DFT results

zinc tantalate (P4₂/mnm, No. 136), W at the Ta position
functional: DD-RSH-CAM
transition level above valence band (+1/0): 3.49 eV
transition level below conduction band (+1/0): 1.97 eV
transition level above valence band (0/-1): 4.30 eV
transition level below conduction band (0/-1): 1.16 eV
transition level above valence band (-1/-2): 4.41 eV
transition level below conduction band (-1/-2): 1.05 eV

baddeleyite (zirconia), defect pair of F in an interstitial position and Hf at the Zr position
functional: HSE06 hybrid DFT
remark: Hf_Zr–F_i can rearrange into a lower defect
transition level above valence band (0/-1): 1.18 eV
transition level below conduction band (0/-1): 4.03 eV

Zn₂Si₂As₃P (C2, No. 5), O at the P position
functional: HSE06 hybrid DFT
transition level above valence band (+1/-1): 1.18 eV
transition level below conduction band (+1/-1): 0.61 eV

zinc silicate phase II, Zn self-interstitial
functional: r2SCAN with HSE06 band edges
remark: further charges may be stable
transition level above valence band (+2/+1): 3.85 eV
transition level below conduction band (+2/+1): 0.89 eV
transition level above valence band (+1/0): 4.09 eV
transition level below conduction band (+1/0): 0.65 eV

Ca₃Al₂As₄ (C2/c, No. 15), Al antisite on the As site, site 8f at 0.11 0.33 0.48
functional: r2SCAN with HSE06 band edges
transition level above valence band (-1/-2): 1.17 eV
transition level below conduction band (-1/-2): 0.56 eV

alpha-quartz silica, defect pair of Li in an interstitial position and C at the O position
functional: r2SCAN meta-GGA
remark: the host may rearrange around C_O–Li_i(+3); C_O–Li_i(+3) may not be converged; C_O–Li_i(+1) is lower with its parts further apart
transition level above valence band (+3/+1): 0.23 eV

cadmium tetraphosphide (P2₁/c, No. 14), Ge at the P position, site 4e at 0.4 0.6 0.1
functional: r2SCAN with HSE06 band edges
transition level above valence band (0/-1): 0.01 eV
transition level below conduction band (0/-1): 1.02 eV

calcite-type scandium borate, H in an interstitial position
functional: HSE06 hybrid DFT
transition level above valence band (+1/-1): 4.37 eV
transition level below conduction band (+1/-1): 1.93 eV

wurtzite GaN (P63mc), As on N's site next to Fe on Ga's site
functional: HSE06 hybrid DFT
transition level above valence band (+2/+1): 0.02 eV
transition level below conduction band (+2/+1): 3.18 eV
transition level above valence band (+1/0): 1.16 eV
transition level below conduction band (+1/0): 2.03 eV
transition level above valence band (0/-1): 2.65 eV
transition level below conduction band (0/-1): 0.55 eV

SrMgB₂O₅ (P2₁/c, No. 14), N at the O position, site 4e at 0.28 0.08 0.55
functional: r2SCAN with HSE06 band edges
transition level above valence band (+1/0): 0.76 eV
transition level below conduction band (+1/0): 5.87 eV
transition level above valence band (0/-1): 2.52 eV
transition level below conduction band (0/-1): 4.11 eV

diamond cubic silicon, Ga-vacancy complex
functional: HSE06 hybrid DFT
remark: at or just beyond a band edge in HSE06
transition level above valence band (-1/-2): 1.22 eV
transition level below conduction band (-1/-2): -0.07 eV

ordered Hf₀.₅Zr₀.₅O₂ (Pc, No. 7), defect pair of Si at the Hf position and Sc at the Hf position, an ordered alloy
functional: HSE06 hybrid DFT
remark: some electrons of Sc_Hf–Si_Hf(-2) may be the host's own
transition level above valence band (-1/-2): 4.96 eV
transition level below conduction band (-1/-2): 0.62 eV